Formula & Symmetry & Functional & Result \\
\hline
ordered Mg0.5Cd0.5Se0.25S0.75 & P1 & DFT (PBEsol) & unit cell volume 189.7 Å³; number of atoms in the cell 8 \\
CeFeGe2 & Cmcm & DFT-LDA & unit cell volume 276.3 Å³; number of atoms in the cell 16 \\
SrNi2Ge2 & I4/mmm & DFT (PBE) & unit cell volume (Z = 2) 183.2 Å³ \\
β-FeP4 & C2/c & DFT (PBEsol) & unit cell volume 571.7 Å³; number of atoms in the cell 40 \\
Pd5AuIn2 & Pbam & r2SCAN meta-GGA & unit cell volume 261.3 Å³; number of atoms in the cell 16; volume per atom 16.33 Å³ \\
Ag4WTe4 & P-1 & r2SCAN+rVV10 & unit cell volume (72 atoms) 1745 Å³ \\
ordered SnS0.25SeTe0.75 & Pm & rVV10 & unit cell volume (12 atoms) 364.3 Å³ \\
K2BaNp2S7 & I4/mmm & r2SCAN+rVV10 & unit cell volume (Z = 2) 691.9 Å³ \\
rock-salt BaSe & Fm-3m & DFT (PBEsol) & unit cell volume (Z = 4) 282.1 Å³ \\
brookite TiO2 & - & SevenNet-l3i5 (machine-learned potential) & unit cell volume (Z = 8) 264.8 Å³ \\
TlMgPO4·6H2O & Pmn21 & r2SCAN+rVV10 & unit cell volume 459.0 Å³; number of atoms in the cell 50; volume per atom 9.180 Å³ \\
PbRuO3 & Imma & MACE-MPA-0 (machine-learned potential) & unit cell volume (Z = 4) 255.3 Å³; volume per atom 12.77 Å³ \\
Li3AuO3 & P4_2/mnm & r2SCAN meta-GGA & unit cell volume 295.4 Å³; number of formula units Z 4 \\
TaNi2 & P6/mmm & AM05 & unit cell volume 37.88 Å³; number of formula units Z 1; volume per atom 12.63 Å³ \\
Pr3Sn & Pm-3m & LDA+U & unit cell volume (Z = 1) 121.6 Å³ \\
Ni2In-type SrF2 & - & HSE06 hybrid DFT & unit cell volume 86.22 Å³; number of atoms in the cell 6; volume per atom 14.37 Å³ \\
CuSnP & P6_3mc & r2SCAN+rVV10 & unit cell volume 119.5 Å³; number of atoms in the cell 6 \\
Hf2Ru3Ni & R-3m & r2SCAN meta-GGA & unit cell volume (hexagonal axes, Z = 3) 278.2 Å³ \\
Sr3Fe2SnO9 & P-3m1 & MACE-MPA-0 (machine-learned potential) & unit cell volume 190.3 Å³; number of atoms in the cell 15; volume per atom 12.69 Å³ \\
PbGeSi & C2/m & r2SCAN+rVV10 & unit cell volume (Z = 4) 320.4 Å³; volume per atom 26.70 Å³ \\
Hf3MoCo2Ge3 & Amm2 & SevenNet-0 (machine-learned potential) & unit cell volume 287.2 Å³; number of atoms in the cell 18 \\
DyZrB4 & P6/mmm & r2SCAN meta-GGA & unit cell volume 66.60 Å³; number of atoms in the cell 6; volume per atom 11.10 Å³ \\
Zr5Ir3Au7 & I4mm & r2SCAN meta-GGA & unit cell volume 544.5 Å³; number of formula units Z 2 \\
LiCaWF8 & I-4 & r2SCAN+U & unit cell volume 266.4 Å³; number of formula units Z 2 \\